DFT results

* Rb2KAt3 (P-3m1): r²SCAN (remark: without LO-TO splitting) highest-frequency Γ mode without LO–TO splitting 110 cm-1